Simulation summary

[r2SCAN+U] Cr3(PO4)2 (P21/c): formation energy = -2.29 eV atom⁻¹
[r²SCAN] indium tin oxide (InSnO2) (R-3m): formation energy = -1.40 eV atom⁻¹